C$_{16}$H$_{12}$O$_2$ (P2$_1$) / r2SCAN+rVV10 / K$_0$ 13 GPa
Sc$_6$CoNi$_3$Zn$_2$ intermetallic (I4mm) / PET-OMat-S (machine-learned potential) / K$_0$ 92 GPa
D022 tantalum trialuminide (I4/mmm) / r²SCAN / K$_0$ 143 GPa
alpha-scandium / r2SCAN+rVV10 / K$_0$ 58 GPa; vs measured: bulk modulus 58.4 GPa (hcp, 298 K)
NbW intermetallic (Fd-3m) / PET-OMAD-S (machine-learned potential) / K$_0$ 218 GPa
strontium indium arsenide (SrIn$_2$As$_2$) (P6$_3$/mmc) / PBE+D3 / K$_0$ 48 GPa
strontium calcium aluminum oxide (Sr$_2$CaAlO) (P4/mmm) / r2SCAN+rVV10 / K$_0$ 47 GPa
tungsten manganese boride (WMn$_3$B$_4$) (Amm2) / r²SCAN / K$_0$ 226 GPa
CaRu4P3 (P4/mmm) / r²SCAN / K$_0$ 105 GPa
Nb$_2$Mn$_3$Au intermetallic (P6$_3$/mmc) / PBEsol / K$_0$ 248 GPa
zirconium gallium carbide (Zr$_4$GaC$_3$) (P6$_3$/mmc) / r²SCAN / K$_0$ 168 GPa
gamma′-Cu$_3$Al / r²SCAN / K$_0$ 152 GPa